Computed values

Li5AlS4 (Pmmn)
functional: r2SCAN
unit-cell volume (Z = 2): 358.0 Å³

NaLiTaNbO6 (R3)
functional: SevenNet-l3i5 (machine-learned potential)
cell volume (hexagonal axes, 30 atoms): 354.3 Å³
volume per atom: 11.81 Å³

Cr2AlAs (P2_1)
functional: PBEsol
cell volume V (Z = 2): 104.3 Å³
volume per atom: 13.03 Å³

Mo4TaN4 (I4/m)
functional: SOGGA11
unit cell volume: 192.2 Å³
number of formula units Z: 2

V5Pd7 (C2/m)
functional: PBEsol
cell volume V: 331.0 Å³
number of atoms in the cell: 24

Co4Ga3Ge (Im-3m)
functional: r2SCAN
unit cell volume (Z = 2): 187.5 Å³

double perovskite Ba2CaMoO6
functional: r2SCANh
unit cell volume (Z = 4): 586.8 Å³

Y4Fe3Al16 (Pm)
functional: r2SCAN
cell volume (Z = 1): 410.1 Å³
volume per atom: 17.83 Å³

KLiPtSe3 (C2/m)
functional: PBE
volume of the conventional unit cell: 654.5 Å³
number of formula units Z: 4

SiTe2 (Fdd2)
functional: r2SCAN
conventional cell volume (Z = 24): 2667 Å³

ScAsTe (Pnma)
functional: r2SCAN+rVV10
unit cell volume: 266.9 Å³
number of formula units Z: 4

W2ReC3 (P-6m2)
functional: r2SCAN
unit-cell volume: 61.50 Å³
number of formula units Z: 1
volume per atom: 10.25 Å³

K2Ni2Si2O7 (P-31m)
functional: PBE+U
cell volume V (Z = 1): 150.2 Å³

Mg2VO4Cl (Pbcm)
functional: r2SCAN
cell volume V: 474.6 Å³
number of formula units Z: 4

ordered Sn0.2Si0.3Ge0.5 (R3m)
functional: PBEsol
cell volume (hexagonal axes, 30 atoms): 721.2 Å³

CoAlSi2 (I-4m2)
functional: r2SCAN
conventional cell volume: 227.5 Å³
number of atoms in the cell: 16

ordered InGaS2.5Se0.5 (C2)
functional: r2SCAN
volume of the unit cell: 415.8 Å³
number of atoms in the cell: 20

Al5N3PAs (C222_1)
functional: HSE06
unit cell volume: 559.5 Å³
number of formula units Z: 4

V3N2 (R-3c)
functional: PBEsol
volume of the unit cell (hexagonal axes, 30 atoms): 286.5 Å³
volume per atom: 9.550 Å³

Sr6CoRuSi (Cmcm)
functional: r2SCAN
volume of the unit cell (Z = 4): 1447 Å³
volume per atom: 40.20 Å³

Ir6GeP2 (P-3m1)
functional: r2SCAN
unit cell volume: 132.6 Å³
number of formula units Z: 1

Ba3Ag2Au2In2 (Cm)
functional: PBEsol
unit-cell volume: 509.9 Å³
number of atoms in the cell: 18

RbAuO2 (Cmcm)
functional: r2SCAN
unit cell volume: 346.1 Å³
number of atoms in the cell: 16

Co4HfTiGe4 (Cmmm)
functional: MACE-MPA-0 (machine-learned potential)
volume of the unit cell: 287.1 Å³
number of formula units Z: 2

K3MgH5 (P4/mmm)
functional: r2SCAN
cell volume V: 154.1 Å³
number of atoms in the cell: 9
volume per atom: 17.12 Å³

YAgSi (P-62m)
functional: r2SCAN
volume of the unit cell: 179.9 Å³
number of atoms in the cell: 9

Tl2SnS3 (C2/m)
functional: r2SCAN+D4
conventional cell volume (24 atoms): 668.9 Å³

ordered Ni2Ti0.5Zr0.5Si2 (Cmmm)
functional: MACE-MPA-0 (machine-learned potential)
unit-cell volume: 268.5 Å³
number of atoms in the cell: 20

kesterite Cu2CdGeS4
functional: r2SCAN
volume of the unit cell: 317.6 Å³
number of formula units Z: 2
volume per atom: 19.85 Å³

Sr2FeCrO5 (P6_3/mmc)
functional: r2SCAN+U
volume of the conventional unit cell (Z = 4): 527.0 Å³
volume per atom: 14.64 Å³

In2Po2Te (R3m)
functional: r2SCAN+rVV10
cell volume (hexagonal axes): 536.1 Å³
number of formula units Z: 3

Ag (Fm-3m)
functional: MACE-MPA-0 (machine-learned potential)
unit cell volume (4 atoms): 72.07 Å³
volume per atom: 18.02 Å³